{"compound": "AgPdY (1 3 0) surface", "space_group": "No. 63", "method": "RPBE", "remark": "on (130), next to Pd and Y", "final-state energy EFS for H2 dissociation (adjacent fragments, RPBE) [eV]": -0.49}